Calculated properties

## film of NiSi₂ on Si(111), with interfacial La
r2SCAN with HSE06 band edges results
remark: this method failed its lab check
electron Schottky barrier: 0.71 eV
hole Schottky barrier: 0.41 eV

## film of HfC on H-terminated diamond(100)
r2SCAN with HSE06 band edges results
remark: this method failed its lab check
electron Schottky barrier: 4.85 eV
hole Schottky barrier: 0.44 eV

## film of TaPt₃ on GaN(101̄0)
r2SCAN with HSE06 band edges results
remark: this method failed its lab check
electron Schottky barrier: 0.95 eV
hole Schottky barrier: 2.20 eV

## film of Mo₂N on Ga₂AsSb(001)
r2SCAN with HSE06 band edges results
remark: this method failed its lab check
electron Schottky barrier: 0.01 eV
hole Schottky barrier: 0.40 eV

## amorphous GeMgO₃ on top of GaN
r2SCAN with hybrid band edges results
remark: a learned potential made the glass; this method failed a lab check: barrier for electrons
conduction-band offset ΔE_c (GeMgO₃ relative to GaN): 1.316 eV

## monoclinic TaAs₂(100) on a cubic SrF₂(111) substrate
r2SCAN+rVV10 with HSE06 band edges results
remark: this method failed a lab check: a barrier's change between two metals on one substrate
electron Schottky barrier: 2.96 eV
hole Schottky barrier: 6.11 eV

## Fm-3m Ag(110) on Fm-3m SrF2(110)
r2SCAN+rVV10 with HSE06 band edges results
remark: this method failed a lab check: a barrier's change between two metals on one substrate
electron Schottky barrier: 3.12 eV
hole Schottky barrier: 5.95 eV

## amorphous Ti₀.₆Nd₀.₄O₁.₈ on top of InGaP₂
r2SCAN with hybrid band edges results
remark: a learned potential made the glass; this method failed its lab check; 4f levels left out
conduction-band offset ΔE_c (Ti₀.₆Nd₀.₄O₁.₈ relative to InGaP₂): 1.099 eV
valence-band offset ΔE_v (barrier for holes): 2.197 eV

## α-Co₂Si(100) on a t-ZrO₂(001) substrate
r2SCAN+rVV10 with HSE06 band edges results
remark: this method failed a lab check: a barrier's change between two metals on one substrate
electron Schottky barrier: 1.26 eV
hole Schottky barrier: 4.44 eV

## orthorhombic Zr₂Se(110) on a NaCl-type KI(100) substrate
r2SCAN+rVV10 with HSE06 band edges results
remark: this method failed a lab check: a barrier's change between two metals on one substrate
electron Schottky barrier: 0.57 eV
hole Schottky barrier: 4.14 eV

## monoclinic Pt₃Si(111̄) on a trigonal HfS₂(0001) substrate
r2SCAN+rVV10 with HSE06 band edges results
remark: this method failed a lab check: a barrier's change between two metals on one substrate
electron Schottky barrier: 0.25 eV
hole Schottky barrier: 1.59 eV

## I4/m Hf5Te4(110) on F-43m AlP(110)
r2SCAN+rVV10 with HSE06 band edges results
remark: this method failed a lab check: a barrier's change between two metals on one substrate
electron Schottky barrier: 0.726 eV
hole Schottky barrier: 1.54 eV